{"formula": "NbFe4B2", "sg": "Cmmm", "xc": "r2SCAN", "plasma frequency [eV]": 4.30, "rms Fermi velocity [×10⁵ m/s]": 4.54, "resistivity times mean free path [×10⁻¹⁶ Ω m²]": 13.4, "lowest plasma frequency [eV]": 4.09, "highest plasma frequency [eV]": 4.45, "resistivity times mean free path along best axis [×10⁻¹⁶ Ω m²]": 11.8}
{"formula": "cubic CdTe(110) deposited on tetragonal CaHCl(001)", "xc": "r²SCAN+rVV10", "work of separation [J/m²]": 0.17, "shortest distance across [Å]": 3.68, "interface dipole [eV]": -0.03}
{"formula": "MgAl3Ge3", "sg": "R-3", "xc": "r2SCAN", "field gradient Vzz (Mg) [×10²¹ V/m²]": 0.20, "field gradient's asymmetry (Mg)": 0.00, "quadrupole coupling size (Mg) [MHz]": 0.970, "highest NQR line (Mg) [MHz]": 0.291, "field gradient Vzz (Al) [×10²¹ V/m²]": -0.50, "field gradient's asymmetry (Al)": 0.62}
{"formula": "Sb8Te3", "sg": "C2/m", "xc": "rVV10", "density of states within about 0.4 eV of the Fermi level [states/eV per atom]": 0.204}